According to r2SCAN+D4, GeSb4Se4 (space group P-3m1) has a volume of the unit cell (9 atoms) of 247.8 Å³ and a volume per atom of 27.53 Å³. At the rev-vdW-DF2 level, HfSnS₂Se₂ (space group P3m1, No. 156) shows a volume of the unit cell (12 atoms) of 289.0 Å³ and a volume per atom of 24.08 Å³. According to optB86b-vdW, NbI₅ (niobium pentaiodide) (space group P1̄, No. 2) has a volume of the unit cell (12 atoms) of 453.5 Å³ and a volume per atom of 37.79 Å³. According to revPBE, IrSe₂ (iridium diselenide) (space group P4₂/mnm, No. 136) has a volume of the unit cell (6 atoms) of 131.9 Å³ and a volume per atom of 21.98 Å³. According to DFT (r2SCAN), Hf₂TiGeO₈ (space group P2, No. 3) has a volume of the unit cell (12 atoms) of 148.4 Å³ and a volume per atom of 12.37 Å³. At the r2SCAN+U level, La₂NiHfO₆ (space group P2₁/c, No. 14) shows a volume of the unit cell (Z = 2) of 261.4 Å³. According to PET-MAD-S 1.6 (machine-learned potential), ordered Sn₀.₅Ge₀.₅ (space group P6₃mc, No. 186) has a volume of the unit cell (4 atoms) of 116.2 Å³. According to DFT-PBEsol, CoSi₂ (cobalt disilicide) (space group P4/mmm, No. 123) has a volume of the unit cell (3 atoms) of 36.88 Å³. According to hybrid DFT (HSE06), V₂Ni (space group C2/m, No. 12) has a volume of the unit cell (6 atoms) of 71.89 Å³ and a volume per atom of 11.98 Å³. At the DFT (LDA) level, Sc₂AsO₂ (space group I4/mmm, No. 139) shows a volume of the unit cell of 143.3 Å³ and a number of formula units Z of 2. According to r2SCAN+D3(BJ), CsPbI2Br perovskite (space group P4/mmm) has a volume of the unit cell (Z = 1) of 235.3 Å³. At the DFT (r2SCAN) level, HgHfI6 (space group R-3) shows a volume of the unit cell (hexagonal axes) of 928.9 Å³ and a number of formula units Z of 3. According to LAK, GaAlPSb (space group Pmc2₁, No. 26) has a volume of the unit cell of 203.7 Å³ and a number of formula units Z of 2. At the DFT-PBE level, Mn₃SnN (space group P4̄m2, No. 115) shows a volume of the unit cell of 61.08 Å³ and a number of atoms in the cell of 5. According to r2SCAN+rVV10, MgHg₂Se₃ (space group Imm2, No. 44) has a volume of the unit cell of 335.2 Å³, a number of formula units Z of 2 and a volume per atom of 27.93 Å³. According to MACE-MPA-0 (machine-learned potential), TiNb₄AlC₂ (space group P6̄m2, No. 187) has a volume of the unit cell (Z = 1) of 119.8 Å³. At the DFT (r2SCAN) level, La₂PtSi₂ (space group Cm, No. 8) shows a volume of the unit cell of 476.6 Å³, a number of atoms in the cell of 20 and a volume per atom of 23.83 Å³. According to MACE-MPA-0 (machine-learned potential), LiMnVO₄ (space group Cmcm, No. 63) (remark: not the ground state) has a volume of the unit cell of 336.2 Å³, a number of formula units Z of 4 and a volume per atom of 12.01 Å³. According to r2SCAN+rVV10, Rb₂KAcCl₆ (space group P2₁/c, No. 14) has a volume of the unit cell (20 atoms) of 691.6 Å³. At the LAK level, MgCd3S4 (space group P-43m) shows a volume of the unit cell of 204.3 Å³ and a number of formula units Z of 1. At the PET-OMat-S (machine-learned potential) level, MgZn₂Se₂Te (space group Imm2, No. 44) shows a volume of the unit cell (Z = 2) of 321.0 Å³. At the MACE-MPA-0 (machine-learned potential) level, BiRuO₃ (space group R3c, No. 161) shows a volume of the unit cell (hexagonal axes) of 383.5 Å³ and a number of formula units Z of 6. At the r2SCAN+rVV10 level, defect chalcopyrite mercury thiogallate shows a volume of the unit cell of 313.3 Å³ and a number of atoms in the cell of 14. According to DFT (r2SCAN), RbCu₃Sc₂S₅ (space group Cmcm, No. 63) has a volume of the unit cell (44 atoms) of 822.8 Å³. At the DFT (r2SCAN) level, Mg₃RhPd₂ (space group P3̄m1, No. 164) shows a volume of the unit cell of 182.9 Å³ and a number of atoms in the cell of 12. According to DFT (LDA), Cd₄SeS₂Te (space group Pm, No. 6) has a volume of the unit cell of 212.4 Å³ and a number of formula units Z of 1. At the r2SCAN+rVV10 level, B₂₉C₁₄N₂₉ (space group Cm, No. 8) shows a volume of the unit cell (144 atoms) of 1272 Å³ and a volume per atom of 8.830 Å³. According to DFT (r2SCAN), SrAgSCl (space group P4/nmm) has a volume of the unit cell (Z = 2) of 184.6 Å³. According to PBE+D3(BJ), SnCuO₂ (space group P4mm, No. 99) has a volume of the unit cell of 60.46 Å³ and a number of atoms in the cell of 4. At the DFT (r2SCAN) level, rhombohedral LaAlO3 (space group R-3c) shows a volume of the unit cell (hexagonal axes, Z = 6) of 326.4 Å³. According to DFT (r2SCAN), Ta6MoW4Ni (space group Imm2) has a volume of the unit cell (Z = 2) of 394.3 Å³. At the PET-MAD-S 1.6 (machine-learned potential) level, WRhCu₂ (space group P4/mmm, No. 123) shows a volume of the unit cell of 53.67 Å³, a number of atoms in the cell of 4 and a volume per atom of 13.42 Å³.